DFT results

Se$_{2}$S (P2$_{1}$) was studied in r2SCAN+rVV10, where its vibrational free energy (50 K) equals 29 meV/atom, its vibrational free energy (100 K) equals 23 meV/atom, its vibrational free energy (298 K) equals -35 meV/atom, its vibrational free energy (600 K) equals -183 meV/atom and its vibrational free energy (1000 K) equals -439 meV/atom.
MgIn2HfO6 (R3) was studied in r²SCAN, where its vibrational free energy (50 K) equals 63 meV/atom, its vibrational free energy (100 K) equals 62 meV/atom, its vibrational free energy (200 K) equals 53 meV/atom, its vibrational free energy (298 K) equals 36 meV/atom, its vibrational free energy (600 K) equals -51 meV/atom and its vibrational free energy (1000 K) equals -223 meV/atom.
Within r²SCAN, Bi$_{2}$W$_{2}$O$_{9}$ (Pbcn) is found to have a vibrational free energy (50 K) of 65 meV/atom, a vibrational free energy (100 K) of 62 meV/atom, a vibrational free energy (200 K) of 51 meV/atom, a vibrational free energy (298 K) of 31 meV/atom, a vibrational free energy (600 K) of -64 meV/atom and a vibrational free energy (1000 K) of -246 meV/atom.
Within r2SCAN+rVV10, CuIn$_{2}$AsTe$_{2}$ (I$\bar{4}$m2) is found to have a vibrational free energy (50 K) of 22 meV/atom, a vibrational free energy (100 K) of 16 meV/atom, a vibrational free energy (200 K) of -10 meV/atom, a vibrational free energy (298 K) of -48 meV/atom, a vibrational free energy (600 K) of -207 meV/atom and a vibrational free energy (1000 K) of -479 meV/atom.
Within r2SCAN+rVV10, CsEuSiS$_{4}$ (P2$_{1}$2$_{1}$2$_{1}$) is found to have a vibrational free energy (50 K) of 38 meV/atom, a vibrational free energy (100 K) of 33 meV/atom, a vibrational free energy (200 K) of 13 meV/atom, a vibrational free energy (298 K) of -18 meV/atom, a vibrational free energy (600 K) of -151 meV/atom and a vibrational free energy (1000 K) of -386 meV/atom.
Within r²SCAN, LaO(O$_{2}$) (Cmcm) is found to have a vibrational free energy (50 K) of 59 meV/atom, a vibrational free energy (100 K) of 56 meV/atom, a vibrational free energy (200 K) of 44 meV/atom, a vibrational free energy (298 K) of 24 meV/atom, a vibrational free energy (600 K) of -77 meV/atom and a vibrational free energy (1000 K) of -267 meV/atom.
Within r²SCAN, CaPdAsO$_{6}$ (P312) is found to have a vibrational free energy (50 K) of 71 meV/atom, a vibrational free energy (100 K) of 70 meV/atom, a vibrational free energy (200 K) of 62 meV/atom, a vibrational free energy (298 K) of 48 meV/atom, a vibrational free energy (600 K) of -32 meV/atom and a vibrational free energy (1000 K) of -193 meV/atom.
Bi2MgHfO6 (P21/c) was studied in r²SCAN, where its vibrational free energy (50 K) equals 53 meV/atom, its vibrational free energy (100 K) equals 50 meV/atom, its vibrational free energy (200 K) equals 37 meV/atom, its vibrational free energy (298 K) equals 16 meV/atom, its vibrational free energy (600 K) equals -89 meV/atom and its vibrational free energy (1000 K) equals -285 meV/atom.
Within r²SCAN, La$_{3}$Cu$_{4}$P$_{4}$O$_{2}$ (I4/mmm) is found to have a vibrational free energy (50 K) of 37 meV/atom, a vibrational free energy (100 K) of 33 meV/atom, a vibrational free energy (200 K) of 16 meV/atom, a vibrational free energy (298 K) of -12 meV/atom, a vibrational free energy (600 K) of -138 meV/atom and a vibrational free energy (1000 K) of -364 meV/atom.
Ti2Bi (I4/mmm) was studied in r²SCAN, where its vibrational free energy (50 K) equals 28 meV/atom, its vibrational free energy (100 K) equals 23 meV/atom, its vibrational free energy (298 K) equals -30 meV/atom, its vibrational free energy (600 K) equals -171 meV/atom and its vibrational free energy (1000 K) equals -418 meV/atom.
CsSmCdTe$_{3}$ (Cmcm) was studied in r2SCAN+rVV10, where its vibrational free energy (50 K) equals 14 meV/atom, its vibrational free energy (100 K) equals 5 meV/atom, its vibrational free energy (200 K) equals -29 meV/atom, its vibrational free energy (298 K) equals -74 meV/atom, its vibrational free energy (600 K) equals -259 meV/atom and its vibrational free energy (1000 K) equals -565 meV/atom.
Within r²SCAN, Zr2Ni2AlBi (I-42d) is found to have a vibrational free energy (50 K) of 35 meV/atom, a vibrational free energy (100 K) of 32 meV/atom, a vibrational free energy (200 K) of 16 meV/atom, a vibrational free energy (298 K) of -11 meV/atom, a vibrational free energy (600 K) of -135 meV/atom and a vibrational free energy (1000 K) of -359 meV/atom.
Within r2SCAN+U, MgGaVO4 (P4122) is found to have a vibrational free energy (50 K) of 75 meV/atom, a vibrational free energy (100 K) of 74 meV/atom, a vibrational free energy (200 K) of 69 meV/atom, a vibrational free energy (298 K) of 57 meV/atom, a vibrational free energy (600 K) of -14 meV/atom and a vibrational free energy (1000 K) of -163 meV/atom.
Ni$_{3}$Pt (I4/mmm) was studied in r²SCAN, where its vibrational free energy (50 K) equals 33 meV/atom, its vibrational free energy (100 K) equals 30 meV/atom, its vibrational free energy (200 K) equals 13 meV/atom, its vibrational free energy (298 K) equals -14 meV/atom, its vibrational free energy (600 K) equals -140 meV/atom and its vibrational free energy (1000 K) equals -367 meV/atom.
Within r2SCAN+rVV10, Cs$_{5}$Br$_{4}$Cl (Immm) is found to have a vibrational free energy (50 K) of 9 meV/atom, a vibrational free energy (100 K) of -3 meV/atom, a vibrational free energy (200 K) of -44 meV/atom, a vibrational free energy (298 K) of -96 meV/atom, a vibrational free energy (600 K) of -303 meV/atom and a vibrational free energy (1000 K) of -636 meV/atom.
Within r2SCAN+rVV10, C14H14MnN2O5S2 (C2/c) is found to have a vibrational free energy (50 K) of 194 meV/atom, a vibrational free energy (100 K) of 193 meV/atom, a vibrational free energy (200 K) of 187 meV/atom, a vibrational free energy (298 K) of 177 meV/atom, a vibrational free energy (600 K) of 126 meV/atom and a vibrational free energy (1000 K) of 19 meV/atom.